{"compound": "Tl2SrUBr8", "space_group": "P-1, #2", "method": "r²SCAN+U", "hole mass (at 5° from [01−1]) [m_e]": 3.6, "hole mass (at 21° from [1−1−1]) [m_e]": 6.9, "hole mass (at 18° from [110]) [m_e]": 13}
{"compound": "RbScGeTe3", "space_group": "P21/m, #11", "method": "r²SCAN+rVV10", "hole mass (along b) [m_e]": 0.80, "hole mass (along [101]) [m_e]": 0.89, "hole mass (at 14° from [10−1]) [m_e]": 49}
{"compound": "C16H10Cl4O6Zn", "space_group": "P-1, #2", "method": "r²SCAN+rVV10", "hole mass (along a) [m_e]": 4.0}
{"compound": "Tl2Sn2S3", "space_group": "C2/c, #15", "method": "r²SCAN+rVV10", "hole mass (along b) [m_e]": 0.37, "hole mass (at 25° from [101]) [m_e]": 1.0, "hole mass (at 14° from [10−1]) [m_e]": 6.2}
{"compound": "Li2CdNiF6", "space_group": "R3", "method": "r²SCAN+U", "hole mass (in the ab plane) [m_e]": 26, "hole mass (along c) [m_e]": 14}
{"compound": "C9H16N2O7S", "space_group": "P21, #4", "method": "r²SCAN+rVV10", "hole mass (along a) [m_e]": 3.7, "hole mass (along b) [m_e]": 6.8}
{"compound": "Mn(BH4)2", "space_group": "P-4n2, #118", "method": "r²SCAN", "hole mass (in the ab plane) [m_e]": 6.4, "hole mass (along c) [m_e]": 27}
{"compound": "Ag2CuPO4", "space_group": "P1, #1", "method": "r²SCAN", "hole mass (at 20° from the normal to the ac plane) [m_e]": 1.8, "hole mass (at 44° from the normal to the ab plane) [m_e]": 4.0, "hole mass (at 26° from a) [m_e]": 7.3}
{"compound": "CsRa2Ni2F9", "space_group": "R3m, #160", "method": "r²SCAN+U", "hole mass (in the ab plane) [m_e]": 39}
{"compound": "Li3AlSiO5", "space_group": "Pna21, #33", "method": "r²SCAN", "hole mass (along c) [m_e]": 4.6, "hole mass (along a) [m_e]": 6.7, "hole mass (along b) [m_e]": 33}
{"compound": "Co2MnO6", "space_group": "Cmce, #64", "method": "r²SCAN+U+rVV10", "hole mass (along b) [m_e]": 1.4, "hole mass (along c) [m_e]": 1.4, "hole mass (along a) [m_e]": 4.9}
{"compound": "Li2Rh2US6", "space_group": "C2/m, #12", "method": "r²SCAN", "hole mass (along b) [m_e]": 7.1, "hole mass (at 4° from the normal to the bc plane) [m_e]": 13, "hole mass (at 4° from c) [m_e]": 22}
{"compound": "ScAsS3", "space_group": "Pnma", "method": "r²SCAN+rVV10", "hole mass (along b) [m_e]": 0.91, "hole mass (along a) [m_e]": 1.1, "hole mass (along c) [m_e]": 1.6}
{"compound": "Na2InSbSe4", "space_group": "P2/m, #10", "method": "r²SCAN+rVV10", "hole mass (along b) [m_e]": 0.39, "hole mass (at 6° from the normal to the bc plane) [m_e]": 0.66, "hole mass (at 6° from c) [m_e]": 3.7}
{"compound": "NH4CH2O2N", "space_group": "Ibam, #72", "method": "r²SCAN+rVV10", "hole mass (along b) [m_e]": 4.9, "hole mass (along a) [m_e]": 27, "hole mass (along c) [m_e]": 28}
{"compound": "BaMgF4", "space_group": "Cmcm, #63", "method": "r²SCAN", "hole mass (along a) [m_e]": 4.1, "hole mass (along c) [m_e]": 14, "hole mass (along b) [m_e]": 19}
{"compound": "RbNaPtCl6", "space_group": "P312", "method": "r²SCAN+rVV10", "hole mass (in the ab plane) [m_e]": 7.5, "hole mass (along c) [m_e]": 4.7}
{"compound": "BeAsBr", "space_group": "Cmcm, #63", "method": "r²SCAN+rVV10", "hole mass (along a) [m_e]": 0.28, "hole mass (along b) [m_e]": 1.8, "hole mass (along c) [m_e]": 1.9}
{"compound": "Tl2TcI4Cl2", "space_group": "C2/m, #12", "method": "r²SCAN+rVV10", "hole mass (along b) [m_e]": 0.54, "hole mass (along c) [m_e]": 0.66}
{"compound": "AgV2(PO4)3", "space_group": "R-3c, #167", "method": "r²SCAN+U", "hole mass (in the ab plane) [m_e]": 9.0, "hole mass (along c) [m_e]": 2.5}
{"compound": "TlCuPaSe3", "space_group": "Cmcm", "method": "r²SCAN+rVV10", "hole mass (along a) [m_e]": 22}
{"compound": "PBr5", "space_group": "Pbcm, #57", "method": "r²SCAN+rVV10", "hole mass (along c) [m_e]": 2.5, "hole mass (along b) [m_e]": 3.0, "hole mass (along a) [m_e]": 3.8}
{"compound": "AgInTeSe", "space_group": "I212121", "method": "r²SCAN+rVV10", "hole mass (along c) [m_e]": 0.57, "hole mass (along a) [m_e]": 0.59, "hole mass (along b) [m_e]": 0.70}
{"compound": "Rb3Ag2F9", "space_group": "P-3m1, #164", "method": "r²SCAN", "hole mass (in the ab plane) [m_e]": 4.7, "hole mass (along c) [m_e]": 34}